Simulation summary

| Crystal | Symmetry | System | Functional | Remark | Result |
|---|---|---|---|---|---|
| ordered Hf0.875Ti0.125O2 | P1 | T = 600 K | r2SCAN | - | phonon thermal conductivity along the a axis 2.8 W/m·K; b-axis lattice thermal conductivity 2.8 W/m·K; c-axis phonon thermal conductivity k_ph 2.5 W/m·K |
| BiNiIO6 | P-31c | at 300 K | r2SCAN | - | lattice thermal conductivity κ_L 4.8 W/m·K; lattice contribution to thermal conductivity in the isotopically pure limit 4.8 W/m·K; κ_ph with boundary scattering for 100 nm grains 3.5 W/m·K; lattice thermal diffusivity 1.9 mm²/s; C_V 2.48 MJ/(m³ K); heat-capacity-weighted anharmonic linewidth (% of frequency) 1.5 |
| Zn2AgBO4 | I-42m | T = 300 K | r2SCAN | - | phonon thermal conductivity along the a axis 7.3 W/m·K; b-axis lattice thermal conductivity 7.3 W/m·K; c-axis phonon thermal conductivity k_ph 5.3 W/m·K |
| MoO3 (molybdic anhydride) | Pna21 | T = 300 K | r2SCAN | - | phonon thermal conductivity along the a axis 4.0 W/m·K; b-axis lattice thermal conductivity 3.5 W/m·K; c-axis phonon thermal conductivity k_ph 7.3 W/m·K |
| Nd2O4 | C2/m | T = 300 K | r2SCAN | - | lattice thermal conductivity κ_L 11 W/m·K; lattice contribution to thermal conductivity in the isotopically pure limit 11 W/m·K; κ_ph with boundary scattering for 100 nm grains 7.0 W/m·K; lattice thermal diffusivity 4.9 mm²/s; C_V 2.31 MJ/(m³ K); heat-capacity-weighted anharmonic linewidth (% of frequency) 1.6 |
| SrV2O6 (strontium metavanadate) | Pnma | T = 600 K | r2SCAN | - | lattice thermal conductivity κ_L 2.1 W/m·K; lattice contribution to thermal conductivity in the isotopically pure limit 2.2 W/m·K; κ_ph with boundary scattering for 100 nm grains 2.0 W/m·K; lattice thermal diffusivity 0.71 mm²/s; C_V 3.01 MJ/(m³ K); heat-capacity-weighted anharmonic linewidth (% of frequency) 5.0 |
| AuAsS | Pca21 | T = 300 K | r²SCAN+rVV10 | - | phonon thermal conductivity along the a axis 1.9 W/m·K; b-axis lattice thermal conductivity 20 W/m·K; c-axis phonon thermal conductivity k_ph 17 W/m·K |
| CrBa2S3 | Pnma | T = 300 K | r²SCAN+rVV10 | - | lattice thermal conductivity κ_L 1.8 W/m·K; lattice contribution to thermal conductivity in the isotopically pure limit 1.9 W/m·K; κ_ph with boundary scattering for 100 nm grains 1.4 W/m·K; lattice thermal diffusivity 1.3 mm²/s; C_V 1.46 MJ/(m³ K); heat-capacity-weighted anharmonic linewidth (% of frequency) 2.0 |
| TbMnO3 | Pnma | at 600 K | r²SCAN+U | - | phonon thermal conductivity along the a axis 2.8 W/m·K; b-axis lattice thermal conductivity 3.6 W/m·K; c-axis phonon thermal conductivity k_ph 3.0 W/m·K |
| SnZn2S4 | I-42m | T = 300 K | r2SCAN | - | lattice thermal conductivity κ_L 10 W/m·K; lattice contribution to thermal conductivity in the isotopically pure limit 10 W/m·K; κ_ph with boundary scattering for 100 nm grains 4.4 W/m·K; lattice thermal diffusivity 6.0 mm²/s; C_V 1.66 MJ/(m³ K); heat-capacity-weighted anharmonic linewidth (% of frequency) 1.2 |
| Ti3AlC2 (titanium aluminium carbide 312) | P63/mmc | T = 600 K | r2SCAN | metallic, and in good metals electrons carry most of the heat; by r2SCAN, their part is 43 W/(m K) at 300 K; the lattice part leaves out scattering by electrons, so may be too high | lattice thermal conductivity κ_L 15 W/m·K; lattice contribution to thermal conductivity in the isotopically pure limit 16 W/m·K; κ_ph with boundary scattering for 100 nm grains 12 W/m·K; lattice thermal diffusivity 5.1 mm²/s; C_V 3.01 MJ/(m³ K); heat-capacity-weighted anharmonic linewidth (% of frequency) 1.1 |
| MnHfAs2O8 | I-4m2 | T = 600 K | r²SCAN+U | - | phonon thermal conductivity along the a axis 3.4 W/m·K; b-axis lattice thermal conductivity 3.4 W/m·K; c-axis phonon thermal conductivity k_ph 4.1 W/m·K |
| AlF3 (aluminium trifluoride) | Im-3 | T = 600 K | r2SCAN | - | lattice thermal conductivity κ_L 8.0 W/m·K; lattice contribution to thermal conductivity in the isotopically pure limit 8.0 W/m·K; κ_ph with boundary scattering for 100 nm grains 7.4 W/m·K; lattice thermal diffusivity 2.3 mm²/s; C_V 3.46 MJ/(m³ K); heat-capacity-weighted anharmonic linewidth (% of frequency) 2.9 |
| VMnP2O7 | C2 | T = 300 K | r²SCAN+U | - | lattice thermal conductivity κ_L 2.7 W/m·K; lattice contribution to thermal conductivity in the isotopically pure limit 2.7 W/m·K; κ_ph with boundary scattering for 100 nm grains 2.3 W/m·K; lattice thermal diffusivity 1.1 mm²/s; C_V 2.41 MJ/(m³ K) |
| ZnCu2SiSe2S2 | Fmm2 | T = 300 K | r2SCAN | - | lattice thermal conductivity κ_L 6.0 W/m·K; lattice contribution to thermal conductivity in the isotopically pure limit 6.1 W/m·K; κ_ph with boundary scattering for 100 nm grains 2.6 W/m·K; lattice thermal diffusivity 3.1 mm²/s; C_V 1.93 MJ/(m³ K); heat-capacity-weighted anharmonic linewidth (% of frequency) 2.3 |
| PtNi2S6 | C2/m | T = 300 K | r²SCAN+rVV10 | - | lattice thermal conductivity κ_L 50 W/m·K; lattice contribution to thermal conductivity in the isotopically pure limit 52 W/m·K; κ_ph with boundary scattering for 100 nm grains 20 W/m·K; lattice thermal diffusivity 25 mm²/s; C_V 2.00 MJ/(m³ K); heat-capacity-weighted anharmonic linewidth (% of frequency) 0.27 |